Calculated properties

1. cubic CsRbTe [No. 216]: AFQMC unit cell volume (Z = 4) 653.6 Å³
2. trigonal Rh<sub>3</sub>GaSb [No. 156]: r2SCAN unit cell volume 82.20 Å³, number of atoms in the cell 5
3. rhombohedral InGaZnO<sub>4</sub> [No. 160]: PET-MAD-S 1.6 (machine-learned potential) unit cell volume (hexagonal axes, 21 atoms) 244.4 Å³
4. rhombohedral Na<sub>2</sub>TlGaF<sub>6</sub> [No. 146]: r2SCAN unit cell volume (hexagonal axes, 30 atoms) 444.9 Å³
5. trigonal Zr<sub>2</sub>PbO [No. 164]: r2SCAN unit cell volume 157.9 Å³, number of atoms in the cell 8
6. TiTa2 [I4/mmm]: r2SCAN unit cell volume (6 atoms) 107.1 Å³, volume per atom 17.85 Å³
7. PrCu2Ge2 [I4/mmm]: r2SCAN unit cell volume 176.7 Å³, number of atoms in the cell 10, volume per atom 17.67 Å³
8. monoclinic Mn<sub>3</sub>Fe<sub>9</sub>Co<sub>2</sub>Ni [No. 8]: r2SCAN (remark: doubtful) unit cell volume 368.1 Å³, number of atoms in the cell 30, volume per atom 12.27 Å³
9. CsCl-type YCu: r2SCAN unit cell volume (Z = 1) 41.54 Å³
10. KS2Cl7 [P-1]: r2SCAN unit cell volume (Z = 1) 283.1 Å³, volume per atom 28.31 Å³
11. monoclinic CrTiS<sub>2</sub> [No. 11]: r2SCAN unit cell volume 124.3 Å³, number of atoms in the cell 8
12. orthorhombic BaMgTe<sub>2</sub>O<sub>7</sub> [No. 40]: HSE06+D3 unit cell volume (Z = 4) 600.6 Å³, volume per atom 13.65 Å³
13. tetragonal TiAl<sub>3</sub> [No. 123]: BEEF-vdW unit cell volume 65.40 Å³, number of atoms in the cell 4, volume per atom 16.35 Å³
14. SrZrO3 [Pnma]: r2SCAN unit cell volume (20 atoms) 277.8 Å³
15. orthorhombic AgMg<sub>2</sub>GaSe<sub>4</sub> [No. 31]: PBEsol unit cell volume (Z = 2) 405.6 Å³, volume per atom 25.35 Å³
16. AgAuGeO2 [C2/c]: SevenNet-l3i5 (machine-learned potential) unit cell volume (Z = 4) 322.5 Å³